r2SCAN, quasi-harmonic to first order predicts that LaAgO2 (space group P63/mmc, hexagonal) has a mean linear thermal expansion coefficient at room temperature from r2SCAN of 3.1 ppm/°C, an average linear thermal expansion coefficient from 300 to 1000 K calculated with r2SCAN of 4.0 ppm/°C, a thermodynamic Gruneisen parameter γ_th at room temperature from the r2SCAN meta-GGA of 0.48 and a (∂P/∂T)_V at room temperature (r2SCAN) of 0.89 MPa/K.